When melt-quenched amorphous GaGeAsSe (atomic ratio Ga:Ge:As:Se = 23:21:23:33) is calculated with r²SCAN+rVV10 (remark: a learned potential made the glass), the vibrational entropy (300 K) is 4.49 k_B per atom and the zero-point energy is 28.8 meV atom⁻¹.
When melt-quenched amorphous Hf19.5Sc16.6O63.9 is calculated with r²SCAN+rVV10 (remark: a learned potential made the glass), the vibrational entropy (300 K) is 2.30 k_B per atom and the zero-point energy is 68.1 meV atom⁻¹.
When amorphous Si73Zr12Ti9B6 oxide is calculated with r²SCAN+rVV10 (remark: a learned potential made the glass), the vibrational entropy (300 K) is 1.85 k_B per atom and the zero-point energy is 98.9 meV atom⁻¹.
We ran r2SCAN on amorphous W67Ni33 (remark: a learned potential made the glass; some cells are partly ordered) and found that its vibrational entropy (300 K) is 4.26 k_B per atom and its zero-point energy is 29.2 meV atom⁻¹.